## Y5P4S in I4/m
DFT (r2SCAN) results
electron phonon coupling lambda: 0.16
three lowest branches share of lambda: 9 %
superconducting temperature: 0.00 K
superconducting temperature anisotropic: 0.00 K
Sommerfeld coefficient with phonon enhancement: 4.8 mJ/(K² mol of formula units)
states of both spins at Fermi level: 0.18 per eV per atom

## amorphous Ti49Nb37Si14 oxide
DFT (r2SCAN) results
remark: a learned potential made the glass
static dielectric constant: 20.203

## Ba2PdF6 (100) on top of orthorhombic BaTiO3 (100)
r²SCAN+rVV10 with HSE06 band edges results
valence offset (film less substrate): 0.35 eV
conduction offset (film less substrate): 0.86 eV

## Ca2Bi in P4/nmm
r²SCAN+rVV10 results
net moment: 0.33 μB per atom

## Ba4SbS2(110) surface in Cmcm, t_film = 8.9 Å
DFT (PBEsol) results
surface ionization energy: 1.79 eV

## CaScF5 in C2/c
r²SCAN shifted to the HSE06 gap results
refractive index at 589 nm (along c): 1.41
refractive index at 589 nm (along b): 1.44
refractive index at 589 nm (perpendicular to the bc plane): 1.45

## Tl4InBr3I2 in C2/m
hybrid DFT (HSE06) results
calculated band gap: 2.37 eV

## Cu2Nb2SeS5 in Cm
DFT (r2SCAN) results
mean distance from the Cu site to its 2 nearest neighbours: 2.279 Å

## Zr2Ru3Sb2 in R3m
DFT (r2SCAN) results
remark: without LO-TO splitting
top optical phonon: 222 cm⁻¹

## KPS in P21/m
PBE0 results
calculated smallest direct gap: 1.948 eV

## NdSe (100)/LiZn (100)
r²SCAN+rVV10 results
work of separation: 1.24 J/m²
shortest distance across: 2.52 Å
contact potential: -0.81 eV

## CsTi2(PO3F)2(PO4)F2 in P2/c
DFT (r2SCAN) results
field gradient Vzz (Cs): -4.65 ×10²¹ V/m²
field gradient's asymmetry (Cs): 0.15
quadrupole coupling size (Cs): 0.385 MHz
highest NQR line (Cs): 0.082 MHz
field gradient Vzz (Ti): -0.75 ×10²¹ V/m²
field gradient's asymmetry (Ti): 0.88